DFT results

According to r²SCAN+U, BaCr₂O₁₄P₄ (P1̄) has a Ba root mean square displacement (1D RMSD) at 298 K of 0.106 Å, a Cr root mean square displacement (1D RMSD) at 298 K of 0.062 Å, a P root mean square displacement (1D RMSD) at 298 K of 0.065 Å and an O root mean square displacement (1D RMSD) at 298 K of 0.086 Å.
According to r²SCAN+rVV10, Im-3m V(110) on Pnma Cr3C2(001) has a separation work of 5.86 J/m², a shortest interatomic distance across the interface of 2.11 Å and a contact potential of 0.188 eV.
According to r²SCAN+U, MoO₆V₂ (P4₂/mnm) has a reflectance trough wavelength of 610 nm and a R at the reflectance dip of 13 %.
According to r²SCAN, O₃Te (Pnma) has an average self-force constant of Te of 682 N/m and an average self-force constant of O of 253 N/m.
At the vdW-DF2 level, Al₂Co₃Hf₃InIr₃ (Imm2) shows a DOS within ~0.4 eV of E_F of 0.432 states/eV per atom, an electron spin polarization in an energy window around E_F of 33.89 % and a largest local spin magnetic moment μ_spin of 0.949 Bohr magnetons.
At the WC level, LiRuSiTa (F4̄3m) shows an electron effective mass of 0.34 mₑ.
According to r²SCAN+SOC, C₁₅H₁₆AlN₃O (P1̄) has a valence-band spin splitting of 0.00 meV, a valence-band spin-splitting coefficient α of 0.00 eV Å, a spin splitting Δ_CB of 0.00 meV and a conduction band spin splitting parameter α_c of 0.00 eV Å.
At the r²SCAN+rVV10 level, Nb2Te3Se (P-6m2) shows a crystal density of 6.79 g/cm³.
According to r²SCAN, NiPt₆Zn₅ (Immm) has a bulk modulus (K) of 197 GPa.
At the r²SCAN+rVV10 level, Ga₂I₆TlY (R3) shows an energy above the hull (EAH) of 103 meV per atom, a cohesion energy of 3.02 eV per atom, a crystal density of 4.82 g/cm³ and a formation energy with SOC of -0.839 eV per atom.
At the r²SCAN level, Al₂F₂K₂O₃ (C2/m) (remark: without LO-TO splitting) shows an ω_max(Γ) of 984 cm⁻¹.
At the PBEsol level, CoGaSc₂(1 1 0) (Fm3̄m) (4.5 Å film) (remark: not the ground state) shows a net magnetization of 0.00 μB per atom.
According to r²SCAN+DMFT at 600 K with a fixed double counting, paramagnetic, HfFe4Si2 (Pnnm) (double counting: fixed, bands: r2scan, kelvin: 600) has a DMFT bandgap E_g in the PM phase of 0.0 eV, a DMFT long-time local moment along one axis in the paramagnetic state, maximum over sites of 0.82 Bohr magnetons and a largest instantaneous local magnetic moment along one axis from DMFT of 1.91 Bohr magnetons.
According to r²SCAN+rVV10, BeBr₃Li (P2₁/m) has a nearest-neighbour Be–Br distance of 2.14 Å and a nearest-neighbour Li–Br distance of 2.53 Å.
At the r²SCAN with HSE06 band edges level, F_O in KO₂Sc (R3̄m) (remark: further charges may be stable) shows an emission FWHM at 300 K for hole capture in charge state 0 of 0.58 eV.
At the r²SCAN+SOC level, electrons in BaAgAuSe2 (Cmme) (remark: The undoped crystal's own electrons and holes change the coefficient by 10 μV/K or more up to 10¹⁸ per cm³ at 900 K, and the second set's often at heavier doping and lower temperature too. Those values hang on the gap, and on giving electrons and holes the same relaxation time. r2SCAN usually makes a gap too narrow. HSE06 gives these bands a gap of 1.26 eV) shows a thermopower at 900 K for a doping level of 1e+18 cm⁻³ of -546 μV/K, a thermopower at 900 K for a doping level of 1e+19 cm⁻³ of -472 μV/K, a thermopower at 900 K for a doping level of 1e+20 cm⁻³ of -281 μV/K and a thermopower at 900 K for a doping level of 1e+21 cm⁻³ of -116 μV/K.
At the r²SCAN shifted to the HSE06 gap level, AgMgS₄U (Imma) shows a theoretical onset–gap separation (E_onset − E_gap) of 0.02 eV, a photon energy at which the direct absorption coefficient reaches 10 μm⁻¹ of 2.72 eV, an α_direct at λ = 589 nm of 2.2 per μm and an ideal solar conversion efficiency of a 0.5 micron thick PV cell without phonon-assisted absorption of 23.6 %.
According to r²SCAN, Ge₂RhSr (Cmcm) has a crystal density of 6.63 g/cm³, an energy above the convex hull of competing phases of 93 meV per atom, a cohesion energy of 4.40 eV per atom and a Fermi-level density of states of 0.37 per eV per atom.
According to r²SCAN, NbVW₆ (Cmmm) has an unscreened Drude ħω_p of 6.58 eV, a lowest principal unscreened plasma frequency of 6.44 eV, an energy of the lowest plasmon mode of 15.52 eV, a −Re(ε)/Im(ε) at a wavelength of 633 nm of 0.10, an opaque-surface solar absorptance α_sol of 36 % and a luminous transmittance T_lum for a 10 nm thin film of 19 %.
According to r²SCAN, SiTiY(0 0 1) (P4/nmm) (terminated by Y over Si) has a surface energy γ of 0.83 J/m².
At the r²SCAN level, AgO₇P₂Sc (P2₁/c) shows an energy above the hull (EAH) of 0.0 meV per atom, a cohesion energy of 5.57 eV per atom and a crystal density of 3.87 g/cm³.
According to r²SCAN+rVV10, Bi₂Y₅Zn (Pnma) has a total spin mag. moment incl. SO coupling of 1.00 μB per formula unit.
According to r²SCAN+U, Ba2V3F12 (P-1) has a Curie temp. of 24 K, a magnetic transition temperature (MFA) of 145 K, a T_CW of 137 K, an energy span of the magnon dispersion of 64 meV, a spin wave stiffness parameter D_sw of 12 meV Å² and a magnetic exchange stiffness (A_ex) of 0.15 pJ/m.
At the PBEsol level, CoMn₈ (I4/mmm) (remark: not the ground state; doubtful) shows a theoretical energy band gap of 0.00 eV.